PBEsol+D3(BJ) predicts that Ge substituting for Ga in Na3GaF6 (space group R-3) (1 in 4) (remark: doubtful: it includes the strain energy of another functional's geometry) has a substitutional energy of 2.70 eV.